First-principles data

(100)-oriented Bi<sub>2</sub>CoLa<sub>4</sub> surface (I4/mmm, #139), 5.0 Å film by PBEsol+DMFT -> maximum PM-phase persistent d-shell moment 0.075 μ_B, maximum equal-time d-shell moment 1.421 μ_B, quasiparticle mass renormalisation 1.033
AlAgPtRh (F-43m, #216), at 15 GPa by PBEsol+DMFT -> maximum PM-phase persistent d-shell moment 0.095 μ_B, maximum equal-time d-shell moment 1.155 μ_B, quasiparticle mass renormalisation 1.097
Cu<sub>3</sub>RhTiHf (P4mm, #99) by PBEsol+DMFT -> maximum PM-phase persistent d-shell moment 0.315 μ_B, maximum equal-time d-shell moment 1.653 μ_B, quasiparticle mass renormalisation 1.249
In<sub>2</sub>AgMnTe<sub>4</sub> (I-42m, #121), +3% biaxial strain in the (001) plane by PBEsol+DMFT -> maximum PM-phase persistent d-shell moment 4.005 μ_B, maximum equal-time d-shell moment 4.069 μ_B
Ni<sub>9</sub>Co<sub>2</sub>Fe (P4/mmm, #123), at 8 GPa by PBEsol+DMFT -> maximum PM-phase persistent d-shell moment 2.408 μ_B, maximum equal-time d-shell moment 2.666 μ_B
pyrochlore V<sub>2</sub>Lu<sub>2</sub>O<sub>7</sub>, +1.2% uniaxial strain along [110] by PBEsol+DMFT -> maximum PM-phase persistent d-shell moment 0.985 μ_B, maximum equal-time d-shell moment 1.525 μ_B
Ni<sub>2</sub>CoAu<sub>5</sub> (I4/mmm, #139), on the lattice of Ir5CoNi2 by PBEsol+DMFT -> maximum PM-phase persistent d-shell moment 1.425 μ_B, maximum equal-time d-shell moment 1.744 μ_B, quasiparticle mass renormalisation 4.081
Au<sub>8</sub>Cr (I4/mmm, #139) by PBEsol+DMFT -> maximum PM-phase persistent d-shell moment 4.427 μ_B, maximum equal-time d-shell moment 4.495 μ_B
VNi<sub>2</sub>AgS<sub>4</sub> (P-42m, #111), +2% biaxial strain in the (001) plane, other dimensions held by PBEsol+DMFT -> maximum PM-phase persistent d-shell moment 0.442 μ_B, maximum equal-time d-shell moment 1.765 μ_B, quasiparticle mass renormalisation 1.939
GaMo<sub>2</sub>C MAX phase, -1.6% uniaxial strain along [0001] by PBEsol+DMFT -> maximum PM-phase persistent d-shell moment 0.074 μ_B, maximum equal-time d-shell moment 1.745 μ_B, quasiparticle mass renormalisation 1.097
CrW<sub>3</sub>B<sub>4</sub> (Imm2, #44) by PBEsol+DMFT -> maximum PM-phase persistent d-shell moment 0.508 μ_B, maximum equal-time d-shell moment 1.967 μ_B, quasiparticle mass renormalisation 1.228
Ni<sub>2</sub>AuIO<sub>6</sub> (R3, #146), on the lattice of AgNi2IO6 by PBEsol+DMFT -> maximum PM-phase persistent d-shell moment 1.829 μ_B, maximum equal-time d-shell moment 1.881 μ_B
Al<sub>7</sub>Co (Fm-3m, #225), on the lattice of CoPd7 by PBEsol+DMFT -> maximum PM-phase persistent d-shell moment 0.181 μ_B, maximum equal-time d-shell moment 1.365 μ_B, quasiparticle mass renormalisation 1.145
FeCo3Si4 (R3), Ge substituting for Si (next to 6 Co, 1 Fe and 6 Si), 1 in 16 by PBEsol+DMFT -> maximum PM-phase persistent d-shell moment 0.394 μ_B, maximum equal-time d-shell moment 1.650 μ_B
Pd<sub>2</sub>ZrBaSb<sub>2</sub> (P-3m1, #164) by PBEsol+DMFT -> maximum PM-phase persistent d-shell moment 0.007 μ_B, maximum equal-time d-shell moment 0.692 μ_B, quasiparticle mass renormalisation 1.007
Fe<sub>2</sub>VC (Pna2<sub>1</sub>, #33), -1.5% uniaxial strain along [100] by PBEsol+DMFT -> maximum PM-phase persistent d-shell moment 0.426 μ_B, maximum equal-time d-shell moment 1.812 μ_B, quasiparticle mass renormalisation 1.492
Al<sub>2</sub>Pt<sub>2</sub>FeMnTi<sub>2</sub> (P-4m2, #115) by PBEsol+DMFT -> maximum PM-phase persistent d-shell moment 1.010 μ_B, maximum equal-time d-shell moment 1.861 μ_B
Pt<sub>2</sub>Nb (Immm, #71) by PBEsol+DMFT -> maximum PM-phase persistent d-shell moment 0.082 μ_B, maximum equal-time d-shell moment 1.720 μ_B, quasiparticle mass renormalisation 1.061
HfTiN2 (Pmmn) by PBEsol+DMFT -> maximum PM-phase persistent d-shell moment 0.124 μ_B, maximum equal-time d-shell moment 1.456 μ_B, quasiparticle mass renormalisation 1.163
TaZr2TiN4 (Pmm2) by PBEsol+DMFT -> maximum PM-phase persistent d-shell moment 0.082 μ_B, maximum equal-time d-shell moment 1.424 μ_B, quasiparticle mass renormalisation 1.043
Ba2Mg4CoPt (C2/m), 2 + 2 superlattice by PBEsol+DMFT -> maximum PM-phase persistent d-shell moment 0.474 μ_B, maximum equal-time d-shell moment 1.297 μ_B, quasiparticle mass renormalisation 1.374
Co<sub>8</sub>MoTaTi<sub>2</sub> (Pmm2, #25) by PBEsol+DMFT -> maximum PM-phase persistent d-shell moment 0.265 μ_B, maximum equal-time d-shell moment 1.799 μ_B
CuS<sub>2</sub>O<sub>7</sub> (P-1, #2), at 3 GPa by PBEsol+DMFT -> maximum PM-phase persistent d-shell moment 0.944 μ_B, maximum equal-time d-shell moment 0.977 μ_B
MnO (Cmc21), -3% biaxial strain in the (001) plane, other dimensions held by PBEsol+DMFT -> maximum PM-phase persistent d-shell moment 4.791 μ_B, maximum equal-time d-shell moment 4.812 μ_B
Hf5Fe4Al (P4/mmm) by PBEsol+DMFT -> maximum PM-phase persistent d-shell moment 0.462 μ_B, maximum equal-time d-shell moment 1.712 μ_B, quasiparticle mass renormalisation 1.525
CuRu<sub>4</sub>Sr<sub>2</sub>Sb<sub>3</sub> (P-4m2, #115) by PBEsol+DMFT -> maximum PM-phase persistent d-shell moment 0.230 μ_B, maximum equal-time d-shell moment 1.435 μ_B, quasiparticle mass renormalisation 1.224
Ni<sub>3</sub>N<sub>2</sub> (R-3c, #167), on the lattice of Cr3N2 by PBEsol+DMFT -> maximum PM-phase persistent d-shell moment 0.169 μ_B, maximum equal-time d-shell moment 1.155 μ_B, quasiparticle mass renormalisation 1.407